DFT results

PET-OMAD-S (machine-learned potential) predicts that 3C-SiC (under uniaxial strain of +1% in the [001] direction) has an energy relative to the unstrained cell of 0.996 meV/atom and a uniaxial stress, positive in tension of 3.075 GPa.
GGA-PBE predicts that a thin (10-10)-oriented layer of ZnO (approximately 14 Å thick, with Ni on the outermost Zn sites) has a mean distance to the nearest neighbour of 1.948 Å, a height between the outermost atoms of 12.12 Å and a distance from a replaced site to the nearest atom of the rest of the film of 1.820 Å.
r2SCAN+U gives VBrF [I4$_1$md] a volume of 21 Å³ per atom.
r2SCAN+U predicts that Co$_4$BaGeO$_7$ [F-43m] has a density of 5.96 g/cm³ and an energy above competing phases of 90 meV/atom.
LDA against the same structure predicts that CsCl-type AgBr [Pm-3m] (compare: structure) has an energy in LDA above the lower structure in its try's report of 196 meV per atom.
PBE+D3(BJ) gives antifluorite Rb$_2$S ((001)-plane biaxial strain: -1.6%) a calculated smallest direct gap of 2.527 eV.
GGA-PBEsol predicts that NiMoWTi [F-43m] has a lowest optical phonon at the zone centre (negative if imaginary) of 145.7 cm⁻¹.
r2SCAN+U fit to orders, Monte Carlo gives Fe$_2$La$_3$NaO$_9$ [P3c1] (transition: Néel) a Néel temperature by the fit to orders of 201 K.